Computed values

According to DFT (r2SCAN), Eu3Ge4Ir4 [I-43m] has a germanium 4s occupation number per atom of 1.3, a normalized first moment of the occupied Ge 4s projected density of states about EF of -9.33 eV, a germanium 4p occupation number per atom of 2.7 and a normalized first moment of the occupied Ge 4p projected density of states about EF of -3.58 eV. At the DFT (r2SCAN) level, CaCoNiGe2 [I-4m2] shows a modulus of rigidity (G) of 57.6 GPa, a modulus of elasticity of 144 GPa, a Poisson's ratio ν of 0.25, a crystallographic density Dx of 6.15 g/cm³, a bulk modulus (K) of 94.5 GPa and a universal anisotropy factor AU of 0.16. According to hybrid DFT (HSE06), Sr2HfGeO6 [P4/mmm] has a computed E_gap of 3.97 eV. At the r2SCAN+rVV10 level, Tl3CeSm2S6 [C2/m] shows a net moment μ_net not counting the samarium 4f electrons of 1 μB per formula unit and a magnetization μ0M (Sm-4f moments not included) of 0.036 T. At the optB88-vdW level, BaO3 [Aea2] shows a min. optical phonon freq. at Γ (imag. as negative) of 47.38 cm⁻¹. According to DFT (r2SCAN), C3CsN3O [P21/c] has a hole Fröhlich coupling constant of 17.9 and an average ħω_LO of 17 meV. According to r2SCAN+SOC, As3Co3NiS5 [R3] has a nickel orbital moment m_orb for S ∥ c of 0.023 Bohr magnetons and a cobalt orbital moment m_orb for S ∥ c of 0.022 Bohr magnetons. At the r2SCAN+SOC level, BaS3Sn [Cmcm] shows a r²SCAN bandgap including SOC of 0.37 eV. At the r2SCAN+rVV10 shifted to the HSE06 gap level, TlGdSe4 [P4/nbm] shows a long-wavelength limit of the optical refractive index n∞ of 2.90, an ε_inf of 8.43, a refractive index at 589 nm of 3.34, a long-wavelength refractive-index anisotropy of 0.369, a birefringence value (Δn) at λ = 589 nm of 0.466 and a direct absorption onset at α = 1 μm⁻¹ of 2.21 eV. At the DFT (r2SCAN) level, TbSF [P4/nmm] shows a percent change in lattice parameter a per 1% change in volume of 0.32 and a per cent change in c-axis length for a unit-cell volume change of 1 per cent of 0.37. According to DFT (r2SCAN), Ag4RuSc5 [P4/mmm] has a N(EF) of 0.63 per eV per atom. At the DFT (r2SCAN) level, Sc2CoPd [P4/mmm] shows an avg. Bader vol. (Sc) of 10.9 Å^3, an avg. Bader vol. (Co) of 21.0 Å^3 and an avg. Bader vol. (Pd) of 24.8 Å^3.